Q: What does r2SCAN give for Cu3GeSe2S2 in Fmm2?
A: The elastic constant (C11) is 118 GPa, the elastic constant (C12) is 44.6 GPa, the elastic constant (C13) is 67.9 GPa, the elastic constant (C22) is 129 GPa, the elastic constant (C23) is 65.2 GPa and the elastic constant (C33) is 107 GPa.

Task: estimate the r2SCAN result for LaNiCuGa in R3m, rhombohedral ([1-100] axis strained uniaxially by +1.5%).
Answer: lowest optical phonon at the zone centre (negative if imaginary) 80.94 cm⁻¹

Task: estimate the r²SCAN with HSE06 band edges result for an In-site vacancy in Ag2ZnIn2S5 in Cm, monoclinic (Wyckoff site 2a, x = 0.81, y = 0, z = 0.8) (remark: further charges may be stable).
Answer: transition level above valence band (+1/-1) 0.33 eV, transition level below conduction band (+1/-1) 0.91 eV, transition level above valence band (-2/-3) 0.99 eV and transition level below conduction band (-2/-3) 0.25 eV

Task: estimate the r2SCAN result for beryllium diphosphide (BeP2) in C2/c, monoclinic.
Answer: magnetic moment 0.00 μB per atom

Task: estimate the r2SCAN result for NpPtSb in F-43m, cubic.
Answer: energy above hull 0.0 meV/atom, cohesive energy 5.27 eV/atom, density 12.29 g/cm³ and formation energy with spin-orbit coupling -1.023 eV/atom

Task: estimate the r2SCAN result for Sc2InO in Cmcm, orthorhombic.
Answer: electrons per atom (filled shells, Sc 3d) 1.7, band centre from the Fermi level (filled shells, Sc 3d) -2.52 eV, electrons per atom (filled shells, In 5s) 1.2, band centre from the Fermi level (filled shells, In 5s) -5.72 eV, electrons per atom (filled shells, In 5p) 2.5 and band centre from the Fermi level (filled shells, In 5p) -1.99 eV

Task: estimate the r²SCAN+rVV10 result for Cs4ZnH6 in Cm, monoclinic.
Answer: calculated least direct gap 3.27 eV

Task: estimate the r2SCAN result for the (11-20) surface of MgZrO3 in R3c.
Answer: adsorption energy of NH3 on a metal or metalloid ion -1.23 eV

Q: What does LDA give for ordered In0.5Ga0.5S in P3m1, trigonal?
A: The hole mass (harmonic mean over directions) is 0.270 m_e, the shear modulus (Hill average) is 20.82 GPa, the Young's modulus (Hill average) is 52.23 GPa, the elastic constant C11 is 98.52 GPa and the elastic constant C12 is 31.88 GPa.

Task: estimate the r2SCAN result for NbV2W2 in R-3m.
Answer: elastic constant (C11) 293 GPa, elastic constant (C12) 203 GPa, elastic constant (C13) 202 GPa, elastic constant (C33) 273 GPa, elastic constant (C44) 73.6 GPa and elastic constant (C14) 20.1 GPa

Q: What does r2SCAN give for a (021) slab of Ir2Hg2B in Cmcm, orthorhombic?
A: The surface energy is 0.50 J/m².

Q: What does r2SCAN give for HfPdGa2 in Pnma, orthorhombic?
A: The formation energy is -0.65 eV per atom.